Ba4La2Ti3Nb2O18 in R-3m was studied in DFT (r2SCAN), where its electrons per atom (filled shells, Ti 3d) equals 2.0, its band centre from the valence band top (filled shells, Ti 3d) equals -3.00 eV, its electrons per atom (filled shells, Nb 4d) equals 2.6, its band centre from the valence band top (filled shells, Nb 4d) equals -3.54 eV, its electrons per atom (filled shells, O 2p) equals 5.0 and its band centre from the valence band top (filled shells, O 2p) equals -2.03 eV.